Simulation summary

## Sr(111) on Ti2N(110) (anti-rutile structure)
r2SCAN+rVV10 results
work of separation: 1.62 J/m^2
work of adhesion W_ad (at most 2γ_metal): 0.86 J/m^2
contact angle: 0 degrees
interface spacing: 2.29 Å

## CaAg2HfF8 (space group Pmmm)
r²SCAN results
remark: has imaginary modes; without LO-TO splitting
ω_max(Γ): 524 cm⁻¹

## tetragonal Sr₂Ag₄Si₃ (space group I4̄m2)
LAK results
remark: doubtful: it includes the strain energy of another functional's geometry
ΔE_f: -0.13 eV per atom

## CeRuH6 (space group R-3m)
r²SCAN results
energy above the ground-state hull: 88 meV atom⁻¹
E_coh: 3.38 eV per atom
ρ: 6.28 g/cm3

## monoclinic VO₂ (space group C2/c)
HSE results
calculated E_g: 1.96 eV
lab value: VO2 (monoclinic, P21/c): band gap = 0.7 eV (low-temperature semiconducting phase)

## 4H-SiC/Hf₀.₇Be₀.₃O₁.₇ interface
dielectric-dependent PBE0 results
remark: a learned potential made the glass
calculated band gap of the dielectric: 6.440 eV

## La3RuC3 (space group Cmcm)
r²SCAN results
R(450 nm): 46 %
R(550 nm): 42 %
R(633 nm): 37 %
R(650 nm): 37 %

## Cu5Au (space group P4/mmm)
r²SCAN results
ω_p: 8.04 eV
RMS Fermi velocity: 10.5 ×10⁵ m/s
figure of merit ρ_0λ: 8.37 ×10⁻¹⁶ Ω m²
ħω_p,min: 7.80 eV
plasma frequency along the direction where it is highest: 8.49 eV
resistivity × MFP along the best axis: 8.24 ×10⁻¹⁶ Ω m²

## CaZn7O8 (space group P3m1), (11-20) surface, ending in half a plane of Zn4O2 over O
r²SCAN results
outward displacement of the outermost Zn atoms relative to the slab centre: -0.37 Å
outward displacement of the outermost O atoms relative to the slab centre: -0.22 Å

## a-Te₀.₅₁Ge₀.₂₅As₀.₂₄
r2SCAN+rVV10 results
remark: a learned potential made the glass
mass density: 5.27 g/cm3

## orthorhombic Sc₂ZrNi₄Ge₄ (space group Immm)
r²SCAN results
shortest Ni–Ge distance: 2.39 Å
shortest Zr–Ge distance: 2.77 Å
shortest Sc–Ge distance: 2.78 Å

## tetragonal LaCrAl₅ (space group P4/mmm)
r²SCAN results
d ln M/d ln V: 0.85
inverse volume compressibility: 70.6 GPa

## tetragonal Mo₂MnB₂ (space group P4/mbm), (100)-oriented surface
r²SCAN results
surface energy γ: 3.18 J/m^2

## trigonal Ni₂AgCuIn₂ (space group P3m1)
MACE-MPA-0 (machine-learned potential) results
Hill-averaged shear modulus G_H: 18.59 GPa
Hill-averaged Young's modulus: 52.81 GPa
C11: 175.6 GPa
C12: 94.09 GPa
C13: 74.60 GPa
C33: 164.8 GPa

## monoclinic Zr₂Ni₂InSb (space group Pm)
HSE results
calculated E_g: 0.35 eV

## monoclinic SrSnTe₂ (space group Cm)
GGA-PBEsol results
remark: doubtful
orientationally averaged electronic relative permittivity ε_r,∞: 17.91
n_avg (long-wavelength limit, mean over directions): 4.232

## YZn(111)/In₄Te₃(010) junction
r2SCAN+rVV10 results
shortest interatomic distance across the interface: 2.68 Å
interface dipole barrier: -1.72 eV

## amorphous silicon-boron-hydrogen (48 at.% Si, 29 at.% B and 23 at.% H, 2.258 g/cm3)
r2SCAN+rVV10 results
remark: a learned potential made the glass
harmonic lattice specific heat C_V at 500 K: 1.13 kJ/(kg K)
harmonic lattice specific heat C_V at 600 K: 1.20 kJ/(kg K)

## triclinic Gd₇Ni₈AlO₁₆ (space group P1̄)
HSE results
remark: the magnetic order is undecided
net spin moment: 1.28 μB per atom

## monoclinic CuFeSe₄ (space group P2/m)
r²SCAN results
volume magnetization μ_0M: 0.29 T
spin polarization ratio at the Fermi level: 42 %

## benitoite-type TlGe₃TaO₉
r²SCAN results
electric field gradient V_zz at Tl: 6.92 ×10²¹ V/m²
η_Q(Tl): 0.00
electric field gradient V_zz at Ge: 4.86 ×10²¹ V/m²
η_Q(Ge): 0.35
magnitude of the Ge quadrupole coupling constant: 23.0 MHz
highest NQR transition frequency for Ge: 3.80 MHz

## tetragonal AgCu₂SbTe₄ (space group I4̄2m), (110) in-plane biaxial strain of +0.75%
r²SCAN results
lowest zone-center optical phonon frequency (negative if imaginary): 39.03 cm⁻¹

## Mg5ZnO6 (space group C2/m), Mg vacancy, site 4g at 0 0.33 0, in the growth that favours it most
r2SCAN with HSE06 band edges results
remark: further charges may be stable
formation energy E_f of the defect with charge +2 for a Fermi level at the top of the valence band: 4.09 eV
formation energy E_f of the defect with charge -1 for a Fermi level at the top of the valence band: 4.48 eV
formation energy E_f of the defect with charge -2 for a Fermi level at the top of the valence band: 6.14 eV

## tetragonal HfMn₂Ga₅ (space group I4/mmm), (114)-oriented surface
r²SCAN results
work function φ: 4.39 eV

## orthorhombic MnCo₃Ga₁₂ (space group Amm2), j: 1.1, double counting: fixed, bands: pbesol, kelvin: 600
PBEsol+DMFT at 600 K with J = 1.1 eV and a fixed double counting, paramagnetic results
paramagnetic DMFT band gap: 0.0 eV
m*/m_band (DMFT): 1.78
electronic specific heat coefficient γ per formula unit from dynamical mean-field theory: 36.2 mJ/(mol K²)
largest PM-state long-lived site magnetic moment along one axis calculated with DMFT: 1.21 Bohr magnetons
largest single-axis instantaneous local moment from dynamical mean-field theory: 2.34 Bohr magnetons

## Ti3Pd5 on diamond(001)
r2SCAN with HSE06 band edges results
remark: this method failed its lab check
barrier height Φ_Bn: 3.63 eV
barrier height Φ_Bp: 1.66 eV

## monoclinic Cs₅S₂F (space group C2/c)
r2SCAN+rVV10 shifted to the HSE06 gap results
zero-frequency electronic refractive index: 1.89
electronic dielectric constant: 3.58
optical constant n at 589 nm: 1.97
long-wavelength refractive-index anisotropy: 0.042
birefringence at 589 nm: 0.056
Abbe number (ν_d): 15

## Y2PS (space group R-3m)
r²SCAN results
ħω_ph at 50% of cumulative ρ(77 K): 18 meV

## orthorhombic Gd₃Zn₁₁ (space group Immm)
r²SCAN results
G-modulus: 39.8 GPa
Young's modulus (Y): 103 GPa
Poisson's ratio: 0.29
ρ: 7.98 g/cm3
inverse volume compressibility: 81.9 GPa
elastic anisotropy index Aᵁ: 1.3

## orthorhombic Ca₃Sn₂O₇ (space group Cmc2₁), T = 300 K
r²SCAN results
a-axis lattice thermal conductivity of a single 100 nm grain: 2.8 W/(m·K)
intragrain lattice thermal conductivity along b for a grain size of 100 nm: 3.5 W/(m·K)
κ_L along c in a single 100 nm grain: 3.9 W/(m·K)

## orthorhombic ErAsTe (space group Pnma)
r²SCAN results
low-frequency dielectric constant: 25.0

## tetragonal RhAgSn₄ (space group I4/mcm)
r²SCAN results
G-modulus: 33.7 GPa
Young's modulus (Y): 89.2 GPa
Poisson's ratio: 0.32
ρ: 8.74 g/cm3
inverse volume compressibility: 83.4 GPa
elastic anisotropy index Aᵁ: 0.86